ZnInGaTe2Se2 (P1); r2SCAN+rVV10 and r2SCAN (remark: signs depend on the cell's orientation); piezoelectric stress coefficient e11: -0.05 C m⁻²; piezoelectric stress coefficient e12: -0.02 C m⁻²; piezoelectric stress coefficient e13: -0.03 C m⁻²; piezoelectric stress coefficient e14: 0.10 C m⁻²; piezoelectric stress coefficient e15: -0.06 C m⁻²; piezoelectric stress coefficient e16: 0.01 C m⁻²
Li2TeO4 (P4_122); r2SCAN (remark: signs depend on the cell's orientation); piezoelectric stress coefficient e14: 0.09 C m⁻²
BaSrCa2Sb2O (I4mm); r2SCAN+rVV10 and r2SCAN (remark: signs depend on the cell's orientation); piezoelectric stress coefficient e15: 0.10 C m⁻²; piezoelectric stress coefficient e31: 0.14 C m⁻²; piezoelectric stress coefficient e33: -0.94 C m⁻²
Pb2Se5 (P1); r2SCAN+rVV10 and r2SCAN (remark: signs depend on the cell's orientation); piezoelectric stress coefficient e21: -0.43 C m⁻²; piezoelectric stress coefficient e22: -1.45 C m⁻²; piezoelectric stress coefficient e23: -1.30 C m⁻²; piezoelectric stress coefficient e24: 0.23 C m⁻²; piezoelectric stress coefficient e25: -0.14 C m⁻²; piezoelectric stress coefficient e26: 0.34 C m⁻²
TlBSe3 (Cc); r2SCAN (remark: signs depend on the cell's orientation); piezoelectric stress coefficient e31: 0.15 C m⁻²; piezoelectric stress coefficient e32: 0.11 C m⁻²; piezoelectric stress coefficient e33: 0.27 C m⁻²; piezoelectric stress coefficient e35: -0.01 C m⁻²
ordered Ge0.5Si0.5S2 (I-4); r2SCAN (remark: signs depend on the cell's orientation); piezoelectric stress coefficient e14: 0.01 C m⁻²; piezoelectric stress coefficient e15: 0.01 C m⁻²; piezoelectric stress coefficient e31: -0.01 C m⁻²; piezoelectric stress coefficient e36: 0.15 C m⁻²
In2MgTe4 (I-4); r2SCAN+rVV10 and r2SCAN (remark: signs depend on the cell's orientation); piezoelectric stress coefficient e14: 0.14 C m⁻²; piezoelectric stress coefficient e15: 0.04 C m⁻²; piezoelectric stress coefficient e31: 0.02 C m⁻²; piezoelectric stress coefficient e36: 0.15 C m⁻²